DFT results

* Au7In2Bi [Cmmm, #65]: r2SCAN C_abs/V of a small sphere in water (400–700 nm) 17 μm²/μm³, C_abs/V of a small sphere in water (700–1350 nm) 3.0 μm²/μm³
* InSI [P21/c, #14]: HSE06 calculated band gap 2.90 eV
* C24H38N4NiO4P2S4 [P-1, #2]: r²SCAN+rVV10 ratio of bulk to shear moduli (K/G) 2.34, longitudinal wave speed cL 3.60 km/s, transverse sound velocity 1.88 km/s, average sound speed v_avg 2.10 km/s, Debye temperature θD 286 K, glass limit of κ_lat 0.86 W/(m K)
* LaIrCo2 [C2/m]: PBEsol (remark: doubtful: it relaxed to a cell whose proportions differ from the given one's by over 8%) cell volume per atom 18.1 A^3/atom
* CuGePTe [R3m, #160]: PBEsol compression modulus 68 GPa
* Hf5MnRu4 [P4/mmm]: r²SCAN with spin–orbit coupling orbital magnetic moment of manganese with spins along the a axis 0.009 Bohr magnetons
* WRu [P-3m1]: r2SCAN heat of formation 0.17 eV atom⁻¹
* Ta4MoRh [P4/mmm, #123]: r2SCAN average Bader volume per Ta atom 16.1 Å³, average Bader volume per Mo atom 17.5 Å³, average Bader volume per Rh atom 18.9 Å³
* amorphous 80.9HfO2-6.4Al2O3-12.8ZrO2 (mol%): r²SCAN+rVV10 (remark: a learned potential made the glass) electronic contribution to the dielectric constant 4.34, static dielectric constant (electronic + ionic) 19.7
* LiN2 [R-3m, #166], spin-orbit: if heavy: isotropic Eliashberg theory in r²SCAN isotropic Eliashberg Tc (r2SCAN, SOC-corrected where applicable) 4.4 K
* LuScB2O6 [R-3], +1% uniaxial strain along [0001]: r2SCAN strain energy Es 0.466 meV per atom, uniaxial normal stress (compression negative) 1.407 GPa
* Ti3GeN2 (10-10) surface [P63/mmc, #194]: the study of adsorption in HSE06+D4 (starting from r²SCAN's structures) E_ads(H) from HSE06+D4 -0.18 eV, ΔE_ads(OH) at the HSE06-D4 level -1.44 eV, HSE06+D4 adsorption energy difference ΔE_H* − ΔE_OH* 1.25 eV
* K5AgP2 [P63/mmc, #194]: r²SCAN+rVV10 shifted to the HSE06 gap static refractive index n(0) 2.37, ε_inf 5.63, n(589 nm) 3.04, Δn (long-wavelength limit) 0.487, birefringence Δn at 589 nm 1.071, optical absorption edge at 1 μm⁻¹ (direct transitions only) 1.88 eV
* AgGa3As2Se2 [P-4m2, #115], temp. 300 K: r2SCAN median heat-carrier speed in the least thermally conductive direction 1.8 km/s, median heat-carrier lifetime in the least thermally conductive direction 36 ps
* KH3Se2O8 [P21/c, #14]: r²SCAN shifted to the HSE06 gap optical absorption edge at 1 μm⁻¹ (direct transitions only) 6.40 eV, calculated absorption onset energy minus bandgap 0.58 eV, optical absorption edge at 10 μm⁻¹ (direct transitions only) 7.04 eV, coefficient of direct absorption for 589 nm light 0.00 per μm, maximum theoretical PV efficiency for a 0.5-micrometer-thick absorber (direct absorption only) 0.0 %
* Gd3YO6 [Ia-3, #206]: HSE06 calculated smallest direct band-gap energy Eg,dir 5.32 eV, calculated Eg (with SOC) 5.25 eV
* Au9Ga2Bi [P6/mmm, #191]: r2SCAN R at λ = 450 nm 64 %, R at λ = 550 nm 69 %, R at λ = 633 nm 75 %, R at λ = 650 nm 75 %
* Cu3PSe3S [Cm, #8], electron transport: HSE06 with spin–orbit coupling peak thermoelectric power factor per relaxation time at 300 K for a thermopower magnitude of 100 μV/K or more 4.7 ×10¹⁰ W/(m K² s), peak thermoelectric power factor per relaxation time at 600 K for a thermopower magnitude of 100 μV/K or more 17 ×10¹⁰ W/(m K² s)
* GaNbO4 [C2/m, #12]: r2SCAN wavenumber ν̃ of the most intense IR line 487 1/cm, integrated IR intensity (strongest peak) 1801 km/mol, total infrared intensity 7375 km/mol, highest polar longitudinal optical phonon frequency 1018 1/cm
* MoTe2(0001) [P63/mmc] on top of OsP2(010) [Pnnm]: r²SCAN+rVV10 with HSE06 band edges valence band offset of the film with respect to the substrate 0.67 eV, conduction band offset of the film with respect to the substrate 0.50 eV
* Ba2PdAuBi2 [P-6m2, #187]: r²SCAN+rVV10 imaginary part of the interband dielectric function at 0.5 eV 0.87, imaginary part of the interband dielectric function at 0.75 eV 12, imaginary part of the interband dielectric function at 1 eV 16, imaginary part of the interband dielectric function at 1.25 eV 9.1, imaginary part of the interband dielectric function at 1.5 eV 10, imaginary part of the interband dielectric function at 2 eV 13
* Ti4SbN2S [P-6m2, #187]: PBEsol near-Fermi-level density of states (DOS, window half-width ≈ 0.2 eV) 0.533 states/eV per atom, G_VRH 87.93 GPa, E_VRH 226.0 GPa, elastic stiffness c11 265.0 GPa, elastic stiffness c12 124.9 GPa, elastic stiffness c13 128.4 GPa
* C18H32Cl2N2O4 [P-1, #2]: r²SCAN+rVV10 shifted to the HSE06 gap calculated absorption onset energy minus bandgap 0.75 eV, optical absorption edge at 10 μm⁻¹ (direct transitions only) 3.48 eV, coefficient of direct absorption for 589 nm light 0.00 per μm, maximum theoretical PV efficiency for a 0.5-micrometer-thick absorber (direct absorption only) 1.4 %
* Pt2Cu [C2/m, #12]: optB86b-vdW near-Fermi-level density of states (DOS, window half-width ≈ 0.4 eV) 0.853 states/eV per atom